First-principles data

PET-OMat-S (machine-learned potential) predicts that marcasite-type nickel diarsenide has a volume of the unit cell (6 atoms) of 99.40 Å³ and a volume per atom of 16.57 Å³. GGA-PBEsol gives Ba2SnTe3 in C2/c, No. 15 a cell volume of 939.0 Å³, a number of formula units Z of 4 and a volume per atom of 39.12 Å³. r2SCAN meta-GGA gives Tl2Pt(CN)4 in P21/c, No. 14 a cell volume V of 431.0 Å³, a number of atoms in the cell of 22 and a volume per atom of 19.59 Å³. HSE06 hybrid DFT predicts that Ca4N2ClI in R-3m, No. 166 has a conventional cell volume (hexagonal axes) of 501.7 Å³ and a number of formula units Z of 3.